DFT results

| compound | space group | system | theory | remark | result |
|---|---|---|---|---|---|
| rhombohedral Ca3SF3 | R-3, no. 148 | at 300 K | DFT (r2SCAN) | - | median MFP of heat-carrying phonons 20 nm; median speed of heat-carrying phonons 3.4 km s⁻¹; median heat-carrier lifetime 5.5 ps |
| amorphous Ti63W23B14 | - | - | DFT (r2SCAN) | a learned potential made the glass; some cells are partly ordered | density 8.02 g/cm^3 |
| rhombohedral BiInSe3 (bismuth indium selenide) | R3m, no. 160 | substitutional fluorine impurity at the selenium site, site 3a at 0 0 0.82, in the growth that favours it most | r2SCAN+rVV10 with HSE06 band edges | - | defect formation energy E^f for a mid-gap Fermi level 0.51 eV |
| V2W4Al3C3 | C2/c | - | DFT (r2SCAN) | - | EFG tensor eigenvalue Vzz for V 1.44 ×10²¹ V/m²; EFG asymmetry parameter η at the V site 0.03; modulus of the vanadium nuclear quadrupole coupling e²Qq/h 1.81 MHz; highest V NQR frequency 0.387 MHz |
| monoclinic Cu2HgSnTe3S | Cm, no. 8 | - | r2SCAN+rVV10 | - | S a-axis RMS displacement at 298 K 0.119 angstrom; rms displacement of S along the b axis at 298 K 0.115 angstrom; rms displacement of S along c at 298 K 0.113 angstrom |
| trigonal Hg2Pb2SSe3 | P3m1, no. 156 | - | hybrid DFT (HSE06) | - | calculated minimum direct energy gap 0.898 eV |
| tetragonal OsBe3 intermetallic | I4/mmm, no. 139 | - | DFT (r2SCAN) | - | Be–Be nearest-neighbor distance 2.25 angstrom; nearest-neighbour bond length d(Os–Be) 2.25 angstrom |
| alpha-Al2O3 | R-3c | C on Al's site next to Ti on Al's site | hybrid DFT (HSE06) | C_Al–Ti_Al(-3) has rearranged away from the named sites; C_Al–Ti_Al(-4) has rearranged away from the named sites; the host may rearrange around C_Al–Ti_Al(-4) | (3-/4-) level relative to the valence band maximum 6.45 eV; (3-/4-) level's depth below the conduction band minimum 1.65 eV |
| Pb5Ga2Cl12 | C2/m | - | r2SCAN+rVV10 | - | calculated band gap Eg 1.75 eV |
| tetragonal K3NiCl6 (potassium nickel chloride) | P4/mnc, no. 128 | - | r2SCAN+U+rVV10 | - | heat of formation -1.58 eV/atom |
| orthorhombic Cu2Cr3TaS8 (copper chromium tantalum sulfide) | Pmma, no. 51 | - | DFT (r2SCAN) | - | magnetic moment 0.00 Bohr magnetons per atom |
| rhombohedral Ba2SrH3O3Br3 | R3, no. 146 | - | DFT (PBEsol) | - | longitudinal wave speed cL in a polycrystal 3.328 km s⁻¹; vt (polycrystal) 1.599 km s⁻¹; ΘD (elastic) 195.8 K |
| MgTi5 | P-6m2 | at 5 GPa | EAM (force field) | without LO-TO splitting | highest phonon wavenumber at q = 0 (without LO–TO splitting) 331 cm-1 |
| trigonal Zn5SeS4 | P3m1, no. 156 | at 600 K | DFT (r2SCAN) | - | cubic anharmonic force as a percentage of the harmonic force at classical thermal displacements 29; percent of heat-carrying phonon scattering due to four-phonon processes 23 |
| NiPtS4 | P2/m | at 300 K | r2SCAN+rVV10 | - | median group velocity of heat-carrying phonons along the direction of lowest thermal conductivity 1.1 km s⁻¹; median lifetime of the phonons responsible for heat conduction along the hardest heat-flow direction 67 ps |
| double perovskite Ba2CaWO6 | Fm-3m, no. 225 | (110) face, 11.8 Å film | DFT (PBEsol) | - | surface IP 5.16 eV |
| orthorhombic PbBi2Ta2O9 (lead bismuth tantalum oxide) | Cmcm, no. 63 | - | DFT (r2SCAN) | - | average volume per atom 13.8 Å³/atom |
| Mg2C | Fm-3m | +3% biaxial strain in the (001) plane | hybrid DFT (HSE06) | - | frequency of the lowest Γ-point optical mode (negative values denote imaginary frequencies) 341.7 cm-1 |
| trigonal Ce2GeCl2 | P-3m1, no. 164 | - | r2SCAN+rVV10 | - | effective valence band density of states (300 K) 4.1e+21 cm⁻³; splitting between the top valence band and the next same-spin band 0.00 eV; energy separation between the spin-up and spin-down valence-band maxima 0.32 eV |
| monoclinic Li4Sr3Sn2N6 (lithium strontium tin nitride) | C2/m, no. 12 | - | DFT (r2SCAN) | - | heat of formation -0.56 eV/atom |
| β-Ga2O3 | C2/m, no. 12 | gallium vacancy | PBE0 | v_Ga(+1) can rearrange into a lower defect; the host may rearrange around v_Ga(+1); v_Ga can rearrange into a lower defect | metastable (1+/0) level relative to the valence band maximum 2.08 eV |
| hexagonal Hf4SnC2P | P-6m2, no. 187 | - | DFT (r2SCAN) | - | hafnium 5d density of states at the Fermi energy per eV per hafnium atom 0.37; tin 5s density of states at the Fermi energy per eV per tin atom 0.009; tin 5p density of states at the Fermi energy per eV per tin atom 0.080; carbon 2p density of states at the Fermi energy per eV per carbon atom 0.030; phosphorus 3p density of states at the Fermi energy per eV per phosphorus atom 0.050 |
| orthorhombic CaPu2F11 (calcium plutonium fluoride) | Ibam, no. 72 | - | r2SCAN+U | - | EFG tensor eigenvalue Vzz for Ca 1.80 ×10²¹ V/m²; EFG asymmetry parameter η at the Ca site 0.20; modulus of the calcium nuclear quadrupole coupling e²Qq/h 1.78 MHz; highest Ca NQR frequency 0.379 MHz |
| orthorhombic Ta2P3Se8 | Pbam, no. 55 | - | hybrid DFT (HSE06) | - | calculated band gap Eg 0.00 eV |
| orthorhombic Ta2NbWRu2 intermetallic | Cmmm, no. 65 | at 20 GPa | DFT (r2SCAN) | - | average volume per atom 15.0 Å³/atom |
| Ba2ZnNbO6 | Fm-3m | - | DFT (r2SCAN) | - | Ba 5p orbital occupancy per atom 5.9; occupied Ba 5p band center relative to the Fermi level -10.16 eV; Zn 3d orbital occupancy per atom 9.9; occupied Zn 3d band center relative to the Fermi level -4.72 eV; Nb 4d orbital occupancy per atom 2.6; occupied Nb 4d band center relative to the Fermi level -3.25 eV |
| orthorhombic BPSe4 | I222, no. 23 | - | r2SCAN+rVV10 | - | conduction-band effective mass 0.81 m_e |
| hexagonal La6FeAl2 intermetallic | P-62m, no. 189 | - | DFT (r2SCAN) | - | maximum integrated spin magnetization within an atomic sphere 2.67 Bohr magnetons |
| monoclinic Co3Pt7 intermetallic | C2/m, no. 12 | - | DFT (r2SCAN) | - | magnetization 0.72 T |
| monoclinic Ra(IO3)2 | C2/c, no. 15 | - | DFT (r2SCAN) | - | EFG tensor eigenvalue Vzz for Ra -18.3 ×10²¹ V/m²; EFG asymmetry parameter η at the Ra site 0.91; EFG tensor eigenvalue Vzz for I -54.2 ×10²¹ V/m²; EFG asymmetry parameter η at the I site 0.06; modulus of the iodine nuclear quadrupole coupling e²Qq/h 902 MHz; highest I NQR frequency 271 MHz |
| AlAsO4 | I-4 | - | DD-r2SCANH | - | calculated band gap Eg 9.40 eV |
| orthorhombic Sr2InTiS5 (strontium indium titanium sulfide) | Cmc2_1, no. 36 | - | DFT (r2SCAN) | - | width of the magnon spectrum 58 meV |